Computed values

Calculations on ScFe3Rh4 (P4/mmm) with DFT (r2SCAN) yield a volume of 14 Å³/atom.
Calculations on amorphous Si91Ba9 oxide with r2SCAN with HSE06's shift (remark: a learned potential made the glass) yield a calculated Tauc gap of 6.701 eV and a refractive index at 633 nm of 1.505.
With DFT (r2SCAN), we obtain for Si2(CN2)N2 (Aea2) (remark: signs depend on the cell's orientation) an ions' part of the Pockels coefficient (r33) of 0.33 pm/V, an ions' part of the Pockels coefficient (r42) of 0.74 pm/V, an ions' part of the Pockels coefficient (r23) of -0.03 pm/V, an ions' part of the Pockels coefficient (r51) of 0.04 pm/V and an ions' part of the Pockels coefficient (r13) of 0.16 pm/V.
Calculations on Co2Pd (Pnma) with DFT (r2SCAN) yield an elastic constant (C11) of 274 GPa, an elastic constant (C12) of 139 GPa, an elastic constant (C13) of 158 GPa, an elastic constant (C22) of 331 GPa, an elastic constant (C23) of 110 GPa and an elastic constant (C33) of 313 GPa.
Calculations on K2BaUSe4 (P2/m) with r2SCAN+rVV10 yield an electron density of states mass of 2.7 m_e, an effective density of conduction states at 300 K of 1.1e+20 per cm³, a distance to the next conduction band of its spin of 0.21 eV, a distance to the conduction bottom of the other spin of 0.98 eV, a hole mass of 2.1 m_e and a hole density of states mass of 2.5 m_e.
Calculations on the (100) surface of HfTi2O (Cmmm) (11.4 Å film) with HSEsol+SOC yield a work function of 4.1 eV.
With DFT-PBEsol, we obtain for SrCd2Bi2 (P-3m1) a lowest optical phonon at the zone centre (negative if imaginary) of 32.61 cm⁻¹.
Calculations on Au5Zn4Sn (P4/mmm) with DFT (r2SCAN) yield a volume of 17 Å³/atom.
Calculations on Pb3CuGe5O14 (C2/c) with DFT (r2SCAN) yield an energy of formation of -1.6 eV/atom.
Calculations on Al6P4AsSb (P3m1) with PET-OMAD-S (machine-learned potential) yield a lowest optical phonon at the zone centre (negative if imaginary) of 34.68 cm⁻¹, a mean lattice thermal conductivity at 300 K of 19.04 W/(m K), a lattice thermal conductivity across the c axis at 300 K of 24.82 W/(m K), a lattice thermal conductivity along the c axis at 300 K of 7.480 W/(m K) and a mean lattice thermal conductivity at 300 K with a single isotope of each element of 19.10 W/(m K).
Calculations on LaCO3F (P-62m) (+2.4% shear strain between [0001] and [11-20]) with OFR2 yield an energy relative to the unstrained cell of 0.826 meV/atom and a shear stress of 0.905 GPa.
Calculations on CuSeO4·H2O (P-1) (at 300 K) with DFT (r2SCAN) yield a median speed (heat carriers along the best direction) of 2.0 km/s and a median lifetime (heat carriers along the best direction) of 6.3 ps.
Calculations on Zr4CN3 (R-3m) (at 9 GPa) with PET-MAD-S 1.6 (machine-learned potential) yield a lowest optical phonon at the zone centre (negative if imaginary) of 125.0 cm⁻¹.
With hybrid DFT (HSE06), we obtain for the (121) surface of ZnInCrS4 (Imma) (ending in half a plane of S over half a plane of Cr, half a plane of S and S, from the bulk band edges) a surface ionization energy of 6.9 eV.
With r2SCAN+rVV10, we obtain for KNpPuCl6 (P-31c) a site moments (Np) of 3.83 μB and a site moments (Pu) of 5.26 μB.
Calculations on MgCr6Ge6 (Amm2) with DFT (r2SCAN) (remark: metallic, and in good metals electrons carry most of the heat) yield a bulk over shear modulus of 1.20, a longitudinal sound speed of 5.42 km/s, a transverse sound speed of 3.41 km/s, a mean sound speed of 3.75 km/s, a Debye temperature of 448 K and a minimum lattice thermal conductivity of 1.1 W/(m K).
With DFT (r2SCAN), we obtain for Cu3Zn5 (Cmmm) an interband ε2 (3 eV) of 16 and an interband ε2 (5 eV) of 4.9.
Calculations on Y8CP3Se4 (R-3m) with DFT (r2SCAN) yield a mean interband ε2 from 800 to 2500 nm of 3.5.
With DFT (r2SCAN), we obtain for Ti4Ni2O (Fd-3m) a plasma frequency of 1.77 eV, a rms Fermi velocity of 1.51 ×10⁵ m/s, a resistivity times mean free path of 28.0 ×10⁻¹⁶ Ω m² and a spin polarisation of current of 24 %.
With PBEsol+DMFT, we obtain for MoPdCoNiGe2 (P4mm) (2 + 2 superlattice) a largest lasting moment of a d shell in the paramagnet of 0.265 μB, a largest instantaneous moment of a d shell of 1.816 μB and a mass enhancement of the quasiparticles of 1.351.
With r2SCAN+rVV10, we obtain for rhombohedral Bi(01-12)/monoclinic MoO2(10-1) a work of separation of 0.54 J/m², a shortest distance across of 2.68 Å and a contact potential of -0.75 eV.
With r2SCAN+rVV10, we obtain for A-Nd2O3(0001)/rhombohedral YOF(01-12), coincidence cell 2 a work of separation of 2.02 J/m², a shortest distance across of 2.32 Å and an interface dipole of -0.698 eV.
With DFT (r2SCAN), we obtain for BaYB12 (P4/mmm) an electrons per atom (filled shells, Ba 5p) of 5.9, a band centre from the Fermi level (filled shells, Ba 5p) of -13.16 eV, an electrons per atom (filled shells, Y 4d) of 1.6, a band centre from the Fermi level (filled shells, Y 4d) of -4.35 eV, an electrons per atom (filled shells, B 2p) of 2.5 and a band centre from the Fermi level (filled shells, B 2p) of -5.55 eV.
With r2SCAN+U, we obtain for Ba2NiF6 (I4/mmm) a largest spin moment within a sphere of 1.72 μB. Experimentally, it has an ordered moment of 1.9 μB (tetragonal, for Ni, 4.2 K).
With HSE06 + spin-orbit coupling, we obtain for free holes in ZnV2O6 (P-1) a Seebeck coefficient at 900 K (doping 1e+18 per cm³) of 801 μV/K, a Seebeck coefficient at 900 K (doping 1e+19 per cm³) of 603 μV/K, a Seebeck coefficient at 900 K (doping 1e+20 per cm³) of 405 μV/K and a Seebeck coefficient at 900 K (doping 1e+21 per cm³) of 209 μV/K.
Calculations on Y2Se2S (Immm) with r2SCAN+rVV10 yield an electrons per atom (filled shells, Y 4d) of 1.8, an electrons per atom (filled shells, Se 4p) of 4.7, a band centre from the valence band top (filled shells, Se 4p) of -1.80 eV, an electrons per atom (filled shells, S 3p) of 4.8 and a band centre from the valence band top (filled shells, S 3p) of -2.23 eV.
Calculations on Sr2IrPdIn4 (Amm2) with DFT (r2SCAN) yield an elastic constant (C44) of 26.7 GPa, an elastic constant (C55) of 28.2 GPa and an elastic constant (C66) of 53.1 GPa.
With r2SCAN shifted to the HSE06 gap, we obtain for Ba3MgPu2O9 (P-3m1) a refractive index at long wavelengths of 2.08, an electronic permittivity of 4.33, a refractive index at 589 nm of 2.15, a birefringence at long wavelengths of 0.037, a birefringence at 589 nm of 0.045 and a Abbe number of 20.
With DFT-PBEsol, we obtain for Ti2Ru4PtAl3 (R3m) a density of states within about 0.2 eV of the Fermi level of 0.354 states/eV per atom, a shear modulus (Hill average) of 119.0 GPa, a Young's modulus (Hill average) of 304.2 GPa, an elastic constant C11 of 390.8 GPa, an elastic constant C12 of 147.0 GPa and an elastic constant C13 of 149.7 GPa.
Calculations on Sc5Se4S (I4/m) with r2SCAN+rVV10 yield a net moment of 0.0 μB/atom.
Calculations on BaPt2Al9 (I4_1/amd) with DFT (r2SCAN) yield a nearest neighbours (Pt–Al) of 2.61 Å and a nearest neighbours (Ba–Al) of 3.44 Å.
Calculations on TlHF2 (R-3m) with PET-MAD-S 1.6 (machine-learned potential) yield an energy of formation of -1.8 eV/atom.